When the Al₀.₄₃₇₅Ga₀.₅₆₂₅N/Al₀.₃₁₂₅Ga₀.₆₈₇₅N interface, coherently strained to (0001)-oriented GaN is calculated with HSE06+SOC, the conduction band step from Al₀.₄₃₇₅Ga₀.₅₆₂₅N to Al₀.₃₁₂₅Ga₀.₆₈₇₅N is -0.151 eV, the calculated E_g(Al₀.₄₃₇₅Ga₀.₅₆₂₅N) is 4.003 eV and the calculated E_g(Al₀.₃₁₂₅Ga₀.₆₈₇₅N) is 3.795 eV.

We ran HSE06+SOC on ZnS0.75Se0.25/ZnS on ZnS(001) and found that its conduction band step from ZnS₀.₇₅Se₀.₂₅ to ZnS is 0.0626 eV, its valence band step from ZnS to ZnS₀.₇₅Se₀.₂₅ is 0.313 eV, its calculated E_g(ZnS₀.₇₅Se₀.₂₅) is 3.01 eV and its calculated E_g(ZnS) is 3.39 eV.